Calculated properties

MACE-MPA-0 (machine-learned potential) gives Zr12ON3 (P312, trigonal) a volume of the unit cell of 291.5 Å³ and a number of atoms in the cell of 16.
r²SCAN predicts that ZrHf7O16 (P-1, triclinic) has a unit-cell volume of 555.4 Å³ and a number of formula units Z of 2.
r2SCAN-L gives RhHgTlI6 (P312, trigonal) a conventional cell volume of 361.9 Å³, a number of atoms in the cell of 9 and a volume per atom of 40.21 Å³.
r²SCAN predicts that BeZnO2 (Pna2_1, orthorhombic) has a unit cell volume (Z = 4) of 143.8 Å³.
HSE06+D3(BJ) predicts that SbTeCl (C2/m, monoclinic) has a volume of the conventional unit cell (Z = 4) of 346.2 Å³.
r2SCAN+rVV10 predicts that TaTlFr2O4 (Imm2, orthorhombic) has a cell volume (16 atoms) of 393.9 Å³ and a volume per atom of 24.62 Å³.
GGA-PBEsol predicts that scheelite-type sodium rhenate(VII) has a unit cell volume of 334.6 Å³ and a number of formula units Z of 4.
DFT-LDA gives MoO3 (molybdic anhydride) (Pna2_1, orthorhombic) a unit cell volume (16 atoms) of 206.3 Å³ and a volume per atom of 12.89 Å³.